Simulation summary

According to PBEsol, Cd6Se3TeS2 (space group #8) has a cell volume V of 670.2 Å³ and a number of formula units Z of 2.

At the r²SCAN level, Sc3Pt4Sn4 intermetallic (space group #71) shows a conventional cell volume of 442.9 Å³, a number of atoms in the cell of 22 and a volume per atom of 20.13 Å³.